DFT results

According to r2SCAN meta-GGA, YAgSn2S4 [P2/m] has a distance to the next valence band of 1.10 eV. At the r2SCAN meta-GGA level, Ta4RhPt7 [C2] shows a shear modulus of 111 GPa and a Young's modulus of 294 GPa. At the r²SCAN+rVV10 level, amorphous Si/La-doped GeO2 (10 cation % Si and 5 cation % La) (remark: a learned potential made the glass; this method failed its lab check; its conductivities tend to be low) shows a Allen-Feldman thermal conductivity (600 K) of 0.678 W/(m K). According to r2SCAN meta-GGA, FeNi5Zn4 [P4/mmm] has a plasma frequency of 5.49 eV, a rms Fermi velocity of 6.30 ×10⁵ m/s, a resistivity times mean free path of 11.6 ×10⁻¹⁶ Ω m², a lowest plasma frequency of 5.19 eV, a highest plasma frequency of 6.04 eV and a resistivity times mean free path along best axis of 11.1 ×10⁻¹⁶ Ω m².